Computed values

r²SCAN with HSE06 band edges run on Cu2BeSiS4 (space group #121), H_i, in the growth limit that most favours this defect finished: defect formation enthalpy with the Fermi energy at midgap = 1.88 eV
r²SCAN+rVV10 with HSE06 band edges run on Cu3Ga3Te4Se2 (space group #5), Mg_Cu, Wyckoff 4c, x = 0.04, y = 0, z = 0.29, in the chemical potential limit that most favors the defect finished: defect formation enthalpy with the Fermi energy at midgap = 0.79 eV
r²SCAN+rVV10 with HSE06 band edges run on TaI2Cl2 (space group Immm), F on Cl's site, in equilibrium with the phases into which the crystal would decompose finished: defect formation enthalpy with the Fermi energy at midgap = 0.09 eV
r²SCAN+rVV10 with HSE06 band edges run on CaGa2Se4 (space group I422), interstitial H, in the growth that favours it most finished: defect formation enthalpy with the Fermi energy at midgap = 1.70 eV
r²SCAN with HSE06 band edges run on Ge(SeO3)2 (space group #205), Ga_Ge, in the growth limit that most favours this defect finished: defect formation enthalpy with the Fermi energy at midgap = 0.23 eV
r²SCAN with HSE06 band edges run on beta-Si3N4 (space group P63/m), interstitial Li, in the growth that favours it most (remark: further charges may be stable) finished: defect formation enthalpy with the Fermi energy at midgap = 1.09 eV
r²SCAN with HSE06 band edges run on Ta4Co5As5 (space group I-4), C on As's site, site 8g at 0.09 0.21 0.75, in the growth that favours it most finished: defect formation enthalpy with the Fermi energy at midgap = 4.32 eV
r²SCAN with HSE06 band edges run on defect chalcopyrite zinc selenogallate, Se_Zn, in the growth limit that most favours this defect finished: defect formation enthalpy with the Fermi energy at midgap = 1.37 eV
r²SCAN with HSE06 band edges run on CuZn3InS5 (space group #1), Li_Zn, Wyckoff position 1a at (0.99, 0.4, 0.79), chemical potentials most favourable to the defect finished: defect formation enthalpy with the Fermi energy at midgap = -0.03 eV
r²SCAN with HSE06 band edges run on ordered CuGaSe0.5S1.5 (space group #5), V_Se, in the growth limit that most favours this defect finished: defect formation enthalpy with the Fermi energy at midgap = 1.78 eV
r²SCAN with HSE06 band edges run on TiSn3O8 (space group #71), N_O, Wyckoff position 4h (0, 0.2, 0.5), at the chemical potential limit most favourable to the defect finished: defect formation enthalpy with the Fermi energy at midgap = 2.73 eV
r²SCAN with HSE06 band edges run on zinc carbodiimide (ZnCN2) (space group #122), N_Zn, μ_i fixed by the host's decomposition phases finished: defect formation enthalpy with the Fermi energy at midgap = 5.19 eV